{"compound": "CoTa2O6", "space_group": "P42/mnm", "method": "SCAN", "remark": "other calculations of this phase find no net moment", "magnetic moment [μB per formula unit]": 3.00}
{"compound": "CaPd3B", "space_group": "R3m", "method": "DFT-r2SCAN", "magnetic moment [μB per formula unit]": 0.00}